crystal; space group; case; experimental value; functional; remark; result
Ti2HgI2Br2; No. 12; -; -; r²SCAN; -; lowest zone-centre optic mode frequency (negative when imaginary) 13.60 cm^-1
Ba3ZnSb2O9; No. 164; at 300 K; -; r²SCAN; -; "median free path of the heat carriers 25 nm; median group velocity v_g of the heat carriers 3.0 km s⁻¹; median lifetime of the phonons responsible for heat conduction 7.6 ps"
Cd5HgSTe5; No. 156; -; -; DD-RSH-CAM; -; theoretical minimum vertical band gap 1.050 eV
TiSiO4 (titanium orthosilicate); No. 216; -; -; r²SCAN; -; "shear modulus μ 28 GPa; Young's modulus (Y) 77 GPa"
TiS2; R-3m; -; -; r2SCAN+rVV10; -; "electron affinity of the monolayer 5.79 eV; out-of-plane distance between a layer's outermost nuclei 2.81 Å; layer strain upon isolation from the bulk 0.0 %; interlayer d-spacing of the bulk 5.84 Å; minimum interlayer atom–atom distance 3.53 Å"
LaMoO4F (lanthanum fluoride molybdate); No. 12; (110) facet, F termination above O; -; r²SCAN; -; theoretical energy gap at the surface 4.24 eV
SrTiO3/BaTiO3 heterojunction (substrate: NdScO3(001)); -; -; the interface of SrTiO3 with BaTiO3: valence band offset = 0 eV (in size); a dielectric-dependent hybrid + spin-orbit coupling; -; "VBM of SrTiO3 relative to BaTiO3 0.000 eV; theoretical band gap of SrTiO3 3.332 eV; theoretical band gap of BaTiO3 3.153 eV"
Mg/GaAs(110) contact; -; -; Mg on GaAs: Schottky barrier for electrons = 0.62 eV (single crystal, (100) face, n-type, clean surface, I/V), Schottky barrier for holes = 0.72 eV (single crystal, (110) face, 300 K, p-type, chemically etched surface, I-V); r2SCAN with HSE06 band edges; "this method failed a lab check: a barrier's change between two contacts on one III–V crystal; this method failed a lab check: a barrier's change between two nitrides or other such compounds on Si or Ge"; "electron injection barrier 0.53 eV; hole injection barrier 0.69 eV"
amorphous Zn67Ga17Hf16 oxide; -; -; -; r2SCAN+rVV10; a learned potential made the glass; "mass per unit volume 6.298 g/cc; Young's modulus (Y) 103.529 GPa; average coordination number of the cations 4.524; average bond length 1.990 Å; ΔE_form -2.088 eV atom⁻¹"
a-O-Ti (33.3 at.% Ti, balance O); -; F_i defect, mean over sites, Fermi level at the valence band's top, against F2 molecules; -; r²SCAN; "the same calculation in HSE06 failed its lab check; a learned potential made the glass"; "formation energy E^f[X^q] at q = 0 -1.08 eV; formation energy E^f[X^q] at q = -1 -0.69 eV"
C7H5N5O3; No. 62; -; -; r2SCAN+rVV10; -; "conduction-band effective mass along c 0.81 mₑ; electron effective mass along b 3.3 mₑ; electron effective mass along [100] 4.5 mₑ"
MgZr3N; No. 47; -3.6% uniaxial strain along [100], other dimensions held; -; HSE; without LO-TO splitting; ω_max(Γ) 632 cm^-1